DFT results

BeAg2SiTe4 (I-4, tetragonal) was studied in DFT (PBEsol), where its unit cell volume (Z = 2) equals 435.2 Å³.